{"compound": "Ti₃Co₂RuSi₃", "space_group": "Amm2", "method": "r2SCAN", "unit cell volume (Z = 2) [Å³]": 238.2}
{"compound": "TaNb7P8", "space_group": "Fmm2", "method": "PBEsol", "unit cell volume [Å³]": 995.8, "number of formula units Z": 4}
{"compound": "Mn₂SiO₄", "space_group": "Pnma", "method": "BEEF-vdW", "unit cell volume [Å³]": 336.6, "number of atoms in the cell": 28, "volume per atom [Å³]": 12.02}
{"compound": "Pd₉InBi₂", "space_group": "P4/mmm", "method": "r2SCAN", "unit cell volume [Å³]": 201.5, "number of atoms in the cell": 12}
{"compound": "Ti2Ta2Pt4Al3Cu5", "space_group": "Fmm2", "method": "EAM (force field)", "remark": "doubtful: it relaxed to a cell whose proportions differ from the given one's by over 8%", "unit cell volume (Z = 4) [Å³]": 929.0, "volume per atom [Å³]": 14.52}
{"compound": "wurtzite GaAs", "space_group": "P63mc", "method": "HSE06+D3", "unit cell volume (Z = 2) [Å³]": 88.24}
{"compound": "Sr₂CaLaTe₄", "space_group": "P2/m", "method": "r2SCAN", "unit cell volume [Å³]": 282.2, "number of formula units Z": 1, "volume per atom [Å³]": 35.27}
{"compound": "AgAl", "space_group": "P-3m1", "method": "PET-OMAD-S (machine-learned potential)", "unit cell volume [Å³]": 65.06, "number of atoms in the cell": 4}
{"compound": "V₃NO₇", "space_group": "R3m", "method": "PBE+U", "unit cell volume (hexagonal axes, 33 atoms) [Å³]": 422.7}
{"compound": "NaZnCl₃", "space_group": "C2/c", "method": "r2SCAN+rVV10", "unit cell volume [Å³]": 997.6, "number of atoms in the cell": 40}
{"compound": "Cs₂NaGaCl₆", "space_group": "Fm-3m", "method": "PBEsol", "unit cell volume (Z = 4) [Å³]": 1082, "volume per atom [Å³]": 27.05}
{"compound": "ScI3", "space_group": "R-3", "method": "r2SCAN+rVV10", "unit cell volume (hexagonal axes) [Å³]": 909.1, "number of formula units Z": 6}
{"compound": "NiCu3", "space_group": "Pmm2", "method": "OFR2", "unit cell volume (4 atoms) [Å³]": 44.21}
{"compound": "Hf2Ni4Cu", "space_group": "C2/m", "method": "r2SCAN", "unit cell volume [Å³]": 187.2, "number of atoms in the cell": 14, "volume per atom [Å³]": 13.37}
{"compound": "Ru₃IrO₈", "space_group": "P2/m", "method": "MACE-MPA-0 (machine-learned potential)", "unit cell volume [Å³]": 131.8, "number of formula units Z": 1, "volume per atom [Å³]": 10.98}
{"compound": "Mg₂Si", "space_group": "Fm-3m", "method": "PET-OMat-S (machine-learned potential)", "unit cell volume (Z = 4) [Å³]": 258.0}
{"compound": "Hf₂GeO₂", "space_group": "C2/m", "method": "r2SCAN", "unit cell volume [Å³]": 2298, "number of atoms in the cell": 160}
{"compound": "YCoIn₅", "space_group": "P4/mmm", "method": "LDA", "unit cell volume [Å³]": 145.3, "number of atoms in the cell": 7}
{"compound": "MoGe", "space_group": "P213", "method": "r2SCAN", "unit cell volume (Z = 4) [Å³]": 122.8, "volume per atom [Å³]": 15.35}
{"compound": "Pt₂MnSe₃", "space_group": "P-3m1", "method": "PET-OMat-S (machine-learned potential)", "unit cell volume [Å³]": 243.7, "number of formula units Z": 2}
{"compound": "K2TeBr4I2", "space_group": "I4/m", "method": "r2SCAN", "unit cell volume (18 atoms) [Å³]": 673.4, "volume per atom [Å³]": 37.41}
{"compound": "NbVMoO₈", "space_group": "Cm", "method": "PBEsol", "unit cell volume (Z = 2) [Å³]": 292.5}
{"compound": "Sr₂CuGe₂O₇", "space_group": "P-42₁m", "method": "PBEsol", "unit cell volume [Å³]": 355.5, "number of atoms in the cell": 24}
{"compound": "ordered InAl₀.₅Ga₀.₅Te₃", "space_group": "P1", "method": "MACE-MPA-0 (machine-learned potential)", "unit cell volume (10 atoms) [Å³]": 356.6, "volume per atom [Å³]": 35.66}
{"compound": "Ir2CoZn", "space_group": "P4mm", "method": "PBEsol", "unit cell volume (Z = 1) [Å³]": 51.62}
{"compound": "wurtzite HgS", "method": "PBEsol", "unit cell volume (Z = 2) [Å³]": 101.8}
{"compound": "Sr₂(CN₂)Cl₂", "space_group": "C2/m", "method": "r2SCAN", "unit cell volume [Å³]": 296.8, "number of formula units Z": 2}
{"compound": "Rb2CuFeCl6", "space_group": "Fm-3m", "method": "r2SCAN+U+rVV10", "unit cell volume [Å³]": 936.4, "number of formula units Z": 4, "volume per atom [Å³]": 23.41}
{"compound": "alpha-Sn", "method": "r2SCAN+D3(BJ)", "unit cell volume [Å³]": 277.4, "number of atoms in the cell": 8}
{"compound": "ZrAu₂", "space_group": "I4/mmm", "method": "LDA", "unit cell volume [Å³]": 107.0, "number of atoms in the cell": 6, "volume per atom [Å³]": 17.84}
{"compound": "Cs2Ni3F8", "space_group": "C2/m", "method": "r2SCAN+U", "unit cell volume (Z = 2) [Å³]": 445.6}
{"compound": "Ba₂OTe", "space_group": "P4/nmm", "method": "HSE06+D3", "unit cell volume [Å³]": 243.1, "number of atoms in the cell": 8}